DFT results

Task: estimate the r2SCAN with HSE06 band edges result for a Li monovacancy in ilmenite-type LiNbO3 [R-3].
Answer: unpaired electrons (charge +2) 1, unpaired electrons (charge +1) 0.00 and unpaired electrons (charge -1) 0.00

Q: What does r2SCAN with HSE06 band edges give for a Ni substitutional on Zn in ZnGa2GeN4 [I-42m] (remark: further charges may be stable)?
A: The unpaired electrons (charge +1) is 3 and the unpaired electrons (charge 0) is 2.

Task: estimate the r2SCAN with HSE06 band edges result for a Bi-on-Ca antisite in Aurivillius-phase CaBi2Ta2O9 [Cmc21] (remark: further charges may be stable).
Answer: unpaired electrons (charge +1) 0.00 and unpaired electrons (charge 0) 1

Q: What does r2SCAN with HSE06 band edges give for a Ge monovacancy in Mg2SnGeP4 [I-4]?
A: The unpaired electrons (charge +2) is 0.00, the unpaired electrons (charge +1) is 1, the unpaired electrons (charge 0) is 0.00 and the unpaired electrons (charge -2) is 0.00.

Q: What does r2SCAN+rVV10 with HSE06 band edges give for a N substitutional on S in Ag2In2Se3S [C2]?
A: The unpaired electrons (charge 0) is 1 and the unpaired electrons (charge -1) is 0.00.

Q: What does r2SCAN with HSE06 band edges give for Cl on O's site in Y2WO6 [P212121] (site 4a at 0.18 0.64 0.82) (remark: further charges may be stable)?
A: The unpaired electrons (charge +1) is 0.00 and the unpaired electrons (charge 0) is 1.

Task: estimate the r2SCAN with HSE06 band edges result for a F substitutional on S in AgNiSbS3 [P212121] (4a site at (0.16, 0.12, 0.91)).
Answer: unpaired electrons (charge +1) 0.00, unpaired electrons (charge 0) 1 and unpaired electrons (charge -1) 0.00

Task: estimate the r2SCAN with HSE06 band edges result for the Si self-interstitial in Hf3SiO8 [I-42m].
Answer: unpaired electrons (charge +4) 0.00, unpaired electrons (charge +2) 0.00, unpaired electrons (charge 0) 0.00, unpaired electrons (charge -1) 1, unpaired electrons (charge -2) 0.00 and unpaired electrons (charge -3) 1

Task: estimate the r2SCAN with HSE06 band edges result for S on Zn's site in Zn4P6N12S [I-43m].
Answer: unpaired electrons (charge +3) 1, unpaired electrons (charge +2) 0.00, unpaired electrons (charge +1) 1, unpaired electrons (charge 0) 0.00, unpaired electrons (charge -1) 1 and unpaired electrons (charge -2) 0.00

Q: What does r2SCAN with HSE06 band edges give for Si vacancy in X2-Y2SiO5 [C2/c]?
A: The unpaired electrons (charge -4) is 0.00.

Task: estimate the r2SCAN with HSE06 band edges result for a N substitutional on O in YAlTeO6 [P-31c] (remark: further charges may be stable).
Answer: unpaired electrons (charge +3) 0.00, unpaired electrons (charge +2) 1, unpaired electrons (charge 0) 1 and unpaired electrons (charge -1) 0.00

Task: estimate the r2SCAN+rVV10 with HSE06 band edges result for a Ge monovacancy in Ga2GeTe [I-42d].
Answer: unpaired electrons (charge 0) 0.00, unpaired electrons (charge -1) 1 and unpaired electrons (charge -2) 0.00